First-principles data

cubic NbSrO3, under biaxial strain of +1.6% in the (111) plane | PBEsol+DMFT | electronic heat capacity coefficient γ 4.325 mJ/(mol K²)
Ni5Cu2Au2 (Immm), -1% biaxial strain in the (001) plane | PBEsol+DMFT | electronic heat capacity coefficient γ 71.964 mJ/(mol K²)